{"compound": "TiRuAgAl", "space_group": "I-4m2", "method": "r2SCAN", "basal-plane ρλ [10⁻¹⁶ Ω m²]": 9.721, "ρ0λ along c [10⁻¹⁶ Ω m²]": 18.25}
{"compound": "Fr2ZrAs2", "space_group": "Cmc21", "method": "r2SCAN+rVV10", "volume per atom [A^3/atom]": 40}
{"compound": "Mn2Si2O7", "space_group": "Cm", "method": "r2SCAN+U", "E_form [eV/atom]": -2.6}
{"compound": "Gd1 Hg1 Pd1", "space_group": "P-62m", "method": "PBE", "ρ [g cm⁻³]": 11.46, "energy relative to competing phases [meV atom⁻¹]": -28, "atomisation energy per atom [eV/atom]": 3.24, "density of states at the Fermi level [per eV per atom]": 0.90}
{"compound": "ordered In0.5Al0.5N", "space_group": "P3m1", "system": "-1.2% biaxial strain in the (10-10) plane", "method": "GW (G0W0@PBEsol)", "calculated band gap [eV]": 1.9, "measured": "In0.5Al0.5N (alloy, wurtzite, P63mc): optical gap = 2.56 eV (film, sputtered on sapphire, degenerate n-type 10^20-10^21 cm-3, Burstein-Moss shifted)"}
{"compound": "HgCdSiTe4", "space_group": "I-4", "method": "r2SCAN", "volume per atom [A^3/atom]": 33}
{"compound": "Ti2YN", "space_group": "P63/mmc", "method": "PBEsol", "lowest zone-center optical phonon frequency (negative if imaginary) [cm⁻¹]": -47.50}
{"compound": "Al2 As2 In1 P1", "space_group": "I-4m2", "system": "+1.5% biaxial strain in the (001) plane", "method": "LDA", "calculated band gap [eV]": 1.2}
{"compound": "Na4BiSb", "space_group": "R3m", "method": "a learned potential, on a structure that the potential relaxed and DFT didn't", "volume after relaxation with a machine-learning interatomic potential instead of DFT [A^3/atom]": 30.32, "MLFF formation energy E_form of the MLFF-optimised structure without DFT re-optimisation [eV/atom]": -0.414, "MLIP energy above competing phases (MLIP-relaxed structure, no DFT relaxation) [meV atom⁻¹]": 72}
{"compound": "Ca2GaGe", "space_group": "Amm2", "method": "r2SCAN", "ρ [g cm⁻³]": 3.64, "energy relative to competing phases [meV atom⁻¹]": -7, "atomisation energy per atom [eV/atom]": 3.42, "density of states at the Fermi level [per eV per atom]": 0.26}
{"compound": "Be1 Te2 Zn1", "space_group": "Pna21", "method": "HSE06", "calculated minimum direct band gap [eV]": 2.75, "ρ [g cm⁻³]": 5.38}
{"compound": "AlB2-type niobium diboride", "space_group": "P6/mmm", "system": "+2% uniaxial strain along [11-20], other dimensions held", "method": "PBEsol", "average nearest-neighbor distance ⟨dNN⟩ [Å]": 2.001, "smallest first-neighbour distance of niobium [Å]": 2.429, "maximum first-shell bond length around niobium [Å]": 2.448}